Computed values

With HSE06+D3, we obtain for BiSeCl (space group #186) (on the lattice of BiSeBr) a lowest zone-centre optic mode frequency (negative when imaginary) of 12.36 cm⁻¹.
Calculations on H2GaBr5 (space group #1) with PET-OMat-S+D3(BJ) (machine-learned potential) yield a lowest zone-centre optic mode frequency (negative when imaginary) of 37.76 cm⁻¹.
With MEAM (force field), we obtain for NiAl3 (space group #12) (+1% uniaxial strain along [100]) a lowest zone-centre optic mode frequency (negative when imaginary) of 158.3 cm⁻¹.
With PBEsol, we obtain for Ba4MgIn3 (space group #166) a lowest zone-centre optic mode frequency (negative when imaginary) of 39.90 cm⁻¹.
With r2SCAN, we obtain for FePd2Cu (space group #123) a lowest zone-centre optic mode frequency (negative when imaginary) of 103.9 cm⁻¹.
With r2SCAN, we obtain for Al2B6N5P3 (space group #156) (-4.5% biaxial strain in the (0001) plane) a lowest zone-centre optic mode frequency (negative when imaginary) of 77.46 cm⁻¹.
With PBEsol, we obtain for SrThBr6 (space group R-3) (-2% biaxial strain in the (0001) plane) a lowest zone-centre optic mode frequency (negative when imaginary) of 30.85 cm⁻¹, a mean clamped-ion dielectric constant of 3.529, an isotropically averaged refractive index n(λ → ∞) of 1.879 and a birefringence (ne − no) of 0.003.
Calculations on BaLa2Ga3 (space group #123) (on the lattice of CaLa2Ga3) with PBEsol yield a lowest zone-centre optic mode frequency (negative when imaginary) of 62.07 cm⁻¹.